First-principles data

compound  symmetry  method  result
NbTiIr6  #187  PBEsol  conventional cell volume (8 atoms) 115.1 Å³; volume per atom 14.39 Å³
CaZn5P4  P-3m1  r2SCAN  unit cell volume 178.0 Å³; number of atoms in the cell 10